Q: What does LDA give for ScPt2Sn [P4/mmm]?
A: The lowest zone-center optical phonon frequency (negative if imaginary) is 26.32 cm^-1.

Q: What does HSE06 give for Sc2RhNi [P4/mmm]?
A: The lowest zone-center optical phonon frequency (negative if imaginary) is 130.9 cm^-1.

Task: estimate the PBEsol result for Ba2GaNbO6 [Fm-3m].
Answer: lowest zone-center optical phonon frequency (negative if imaginary) 125.6 cm^-1, one-third of the trace of the high-frequency dielectric tensor 5.112, n_avg (long-wavelength limit, mean over directions) 2.261 and extraordinary minus ordinary refractive index 0.000

Task: estimate the PBEsol result for BaAgGaSn2 [I-4m2].
Answer: lowest zone-center optical phonon frequency (negative if imaginary) -41.40 cm^-1

Task: estimate the r2SCAN result for MgIn2HfO6 [R3] (-3% uniaxial strain along [11-20]).
Answer: lowest zone-center optical phonon frequency (negative if imaginary) 123.6 cm^-1

Task: estimate the PBEsol result for β-CuCNS [R3m].
Answer: lowest zone-center optical phonon frequency (negative if imaginary) 129.3 cm^-1, direction-averaged lattice contribution to the thermal conductivity at 300 K 4.521 W m-1 K-1, phonon thermal conductivity perpendicular to the c-axis at 300 K 3.386 W m-1 K-1, lattice thermal conductivity κ_L along c at 300 K 6.788 W m-1 K-1 and mean κ_lat of the monoisotopic crystal at T = 300 K 4.538 W m-1 K-1

Q: What does PBEsol give for MgHf3N4 [Pm-3m] (+1.2% shear strain between [001] and [110])?
A: The lowest zone-center optical phonon frequency (negative if imaginary) is 138.9 cm^-1.

Q: What does LDA give for Zr2FeN [P63/mmc]?
A: The lowest zone-center optical phonon frequency (negative if imaginary) is 53.80 cm^-1.

Task: estimate the r2SCAN result for Zn3Cu [Pmmm].
Answer: lowest zone-center optical phonon frequency (negative if imaginary) 107.6 cm^-1, electron-phonon coupling parameter 0.413 and electron MFP at 300 K 17.05 nm

Task: estimate the SevenNet-0 (machine-learned potential) result for ordered Hg0.8Zn0.2S0.8Se0.2 [R3m].
Answer: lowest zone-center optical phonon frequency (negative if imaginary) 17.49 cm^-1

Task: estimate the rVV10+SOC result for Zr3S2Se4 [P-3m1] (-1% biaxial strain in the (0001) plane).
Answer: lowest zone-center optical phonon frequency (negative if imaginary) 21.71 cm^-1

Q: What does r2SCAN give for Au2Al [C2/m]?
A: The lowest zone-center optical phonon frequency (negative if imaginary) is 47.82 cm^-1.

As measured, Bi2O3 (monoclinic, P21/c) has a refractive index of 2.45 (at 589 nm, only one index listed).
Task: estimate the PBEsol result for Bi2O3 (bismuth trioxide) [P-421c].
Answer: lowest zone-center optical phonon frequency (negative if imaginary) 27.08 cm^-1, one-third of the trace of the high-frequency dielectric tensor 6.721, n_avg (long-wavelength limit, mean over directions) 2.592 and extraordinary minus ordinary refractive index 0.051

Task: estimate the SevenNet-0 (machine-learned potential) result for K3SbSe3 [R3m].
Answer: lowest zone-center optical phonon frequency (negative if imaginary) 49.16 cm^-1

Task: estimate the PBEsol result for NiAuSn [I4/mmm] (+0.75% uniaxial strain along [100]).
Answer: lowest zone-center optical phonon frequency (negative if imaginary) 62.11 cm^-1

Task: estimate the r2SCAN+D3(BJ) result for LuScTe2BrCl [Pmm2] (+3% biaxial strain in the (001) plane).
Answer: lowest zone-center optical phonon frequency (negative if imaginary) 52.51 cm^-1

Task: estimate the HSEsol+SOC result for V2Al [I4/mmm].
Answer: lowest zone-center optical phonon frequency (negative if imaginary) 289.6 cm^-1

Q: What does r2SCAN give for AcHgO6I [P312] (+3% biaxial strain in the (10-10) plane)?
A: The lowest zone-center optical phonon frequency (negative if imaginary) is 13.01 cm^-1, the one-third of the trace of the high-frequency dielectric tensor is 3.813 and the n_avg (long-wavelength limit, mean over directions) is 1.953.

Q: What does rVV10 give for LiYBr4 [C2/m]?
A: The lowest zone-center optical phonon frequency (negative if imaginary) is 51.96 cm^-1.

Q: What does HSE12s give for SrMgTiPt2 [I-4m2]?
A: The lowest zone-center optical phonon frequency (negative if imaginary) is 98.42 cm^-1.

Q: What does vdW-DF3-opt2 give for ZrCo2P2 [P-3m1]?
A: The lowest zone-center optical phonon frequency (negative if imaginary) is 171.4 cm^-1.

Q: What does r2SCAN give for HfTiN2O [I4mm] (+1.6% biaxial strain in the (110) plane, other dimensions held)?
A: The lowest zone-center optical phonon frequency (negative if imaginary) is 169.5 cm^-1, the one-third of the trace of the high-frequency dielectric tensor is 6.308 and the n_avg (long-wavelength limit, mean over directions) is 2.512.

Q: What does HISS give for RuPtCuAl [F-43m]?
A: The lowest zone-center optical phonon frequency (negative if imaginary) is 174.3 cm^-1.

Task: estimate the PBEsol result for CoSnCl5F [P1] (at 1 GPa).
Answer: lowest zone-center optical phonon frequency (negative if imaginary) 81.18 cm^-1

Task: estimate the vdW-DF3-opt1 result for wurtzite InN [P63mc] (+4.5% shear strain between [1-100] and [0001]).
Answer: lowest zone-center optical phonon frequency (negative if imaginary) 82.48 cm^-1

Task: estimate the PBEsol result for SrAgSb [P-6m2].
Answer: lowest zone-center optical phonon frequency (negative if imaginary) 52.79 cm^-1

Task: estimate the r2SCAN result for LuBiO3 [R-3].
Answer: lowest zone-center optical phonon frequency (negative if imaginary) 97.96 cm^-1, one-third of the trace of the high-frequency dielectric tensor 5.065, n_avg (long-wavelength limit, mean over directions) 2.251 and extraordinary minus ordinary refractive index -0.060

Task: estimate the PBEsol result for Zr3AlC2N2 [P3m1].
Answer: lowest zone-center optical phonon frequency (negative if imaginary) 138.4 cm^-1, phonon contribution to the basal-plane electrical resistivity at 300 K 64.13 μΩ·cm, 300 K lattice-scattering resistivity along c 36.31 μΩ·cm, electron-phonon coupling parameter 0.489 and electron MFP at 300 K 5.056 nm

Task: estimate the PBEsol result for BaCaMg [I4mm] (-1% biaxial strain in the (110) plane).
Answer: lowest zone-center optical phonon frequency (negative if imaginary) 91.44 cm^-1

Task: estimate the PET-OMAD-S (machine-learned potential) result for Ni2In3 [P-3m1] (+1% biaxial strain in the (11-20) plane).
Answer: lowest zone-center optical phonon frequency (negative if imaginary) 105.4 cm^-1

Q: What does PET-OMat-S (machine-learned potential) give for NiNbAl2 [P4/mmm]?
A: The lowest zone-center optical phonon frequency (negative if imaginary) is 116.9 cm^-1.

Q: What does EAM (force field) give for MgPd5 [Cmmm] (+1.2% biaxial strain in the (001) plane)?
A: The lowest zone-center optical phonon frequency (negative if imaginary) is 92.99 cm^-1.